First-principles data

With r2SCAN meta-GGA, we obtain for AgF2Tl (No. 62) a volume of the conventional unit cell of 272.2 Å³ and a number of formula units Z of 4.
Calculations on CrVO4-type vanadium(III) phosphate with r2SCAN meta-GGA yield a unit cell volume (Z = 4) of 256.8 Å³.
With r2SCAN meta-GGA, we obtain for CaScO(BO3) (Pnma) a unit cell volume (28 atoms) of 322.8 Å³ and a volume per atom of 11.53 Å³.
Calculations on O9ScSr3V2 (No. 164) with r²SCAN+U yield a unit cell volume of 178.8 Å³, a number of atoms in the cell of 15 and a volume per atom of 11.92 Å³.
Calculations on Pd4PtBi3Sb (P63/mmc) with r²SCAN+rVV10 yield a volume of the unit cell (18 atoms) of 379.6 Å³.
With PET-OMAD-S (machine-learned potential), we obtain for NaPSn (No. 186) a unit cell volume of 150.0 Å³ and a number of formula units Z of 2.
Calculations on O8Sc2V3 (No. 12) with GGA-PBEsol yield a volume of the conventional unit cell (Z = 2) of 276.9 Å³.
Calculations on AgSiY (No. 189) with PET-MAD-S 1.6 (machine-learned potential) yield a unit cell volume (9 atoms) of 180.6 Å³.
Calculations on AlLa2Mg (No. 225) with r2SCAN meta-GGA yield a unit cell volume of 467.0 Å³, a number of formula units Z of 4 and a volume per atom of 29.19 Å³.
Calculations on Ti2S3 (titanium(III) sulfide) (No. 166) with r²SCAN+rVV10 yield a volume of the conventional unit cell (hexagonal axes, 15 atoms) of 266.3 Å³ and a volume per atom of 17.75 Å³.
With r2SCAN meta-GGA, we obtain for Sc2Si2O7 (P21/c) a cell volume of 513.0 Å³ and a number of formula units Z of 4.
With MS-B86bl, we obtain for Hg3MgS2Se2 (No. 160) a unit cell volume (hexagonal axes) of 659.3 Å³ and a number of atoms in the cell of 24.
With DFT-LDA, we obtain for AuPt3 (No. 221) a unit cell volume (Z = 1) of 60.94 Å³.
Calculations on AgAu5Mn2Pd3 (No. 8) with r2SCAN meta-GGA yield a volume of the unit cell (Z = 2) of 358.4 Å³ and a volume per atom of 16.29 Å³.
Calculations on BC2Hf6 (No. 163) with GGA-PBEsol yield a cell volume of 296.4 Å³ and a number of atoms in the cell of 18.
With GGA-PBEsol, we obtain for HfS8Sn2Zr (No. 119) a cell volume V of 556.9 Å³ and a number of formula units Z of 2.
With r2SCAN meta-GGA, we obtain for GeHf2Si (No. 31) a unit cell volume of 140.1 Å³ and a number of formula units Z of 2.
With GGA-PBEsol, we obtain for AgInSn (No. 156) a conventional cell volume of 68.11 Å³ and a number of formula units Z of 1.
Calculations on CaZnOS (calcium zinc oxysulfide) (No. 186) with RPBE yield a volume of the conventional unit cell (Z = 2) of 147.5 Å³.
Calculations on MnPt (platinum manganese) (No. 38) with GGA-PBEsol (remark: not the ground state) yield a unit cell volume of 172.5 Å³ and a number of formula units Z of 6.
Calculations on TbInSiO5 (P21/c) with r2SCAN meta-GGA yield a volume of the conventional unit cell (Z = 4) of 433.6 Å³.
Calculations on GeMgRh4Zn2 (No. 123) with r2SCAN meta-GGA yield a unit-cell volume (Z = 1) of 109.0 Å³.
With r²SCAN+rVV10, we obtain for F8PaSc (No. 112) a unit cell volume (20 atoms) of 234.6 Å³.
Calculations on OSSb2Se (No. 12) with HSE06+D3 yield a volume of the unit cell (Z = 4) of 424.2 Å³.
Calculations on rhombohedral double perovskite La2MnNiO6 with rVV10 yield a cell volume (hexagonal axes, 30 atoms) of 359.3 Å³.
With SevenNet-0 (machine-learned potential), we obtain for HgIrF6 (R-3) a unit cell volume (hexagonal axes, Z = 3) of 366.0 Å³.
Calculations on HfSeTe (No. 160) with PBE+D3(BJ) yield a unit cell volume (hexagonal axes) of 241.2 Å³ and a number of formula units Z of 3.
Calculations on Hf2SbN2 (C2/m) with r2SCAN meta-GGA yield a unit-cell volume (Z = 4) of 385.0 Å³.
With CHGNet 0.3.0 (machine-learned potential), we obtain for B2Ni13Y3 (No. 191) a volume of the conventional unit cell of 231.0 Å³ and a number of atoms in the cell of 18.
Calculations on CuPSr (No. 187) with r2SCAN meta-GGA yield a volume of the conventional unit cell of 62.28 Å³ and a number of atoms in the cell of 3.
Calculations on AgCsO (No. 63) with r2SCAN meta-GGA yield a unit cell volume (12 atoms) of 360.7 Å³.
With r²SCAN+D3(BJ), we obtain for C10H8Cl2AuI2N2 (P-1) a unit cell volume of 344.7 Å³, a number of formula units Z of 1 and a volume per atom of 13.79 Å³.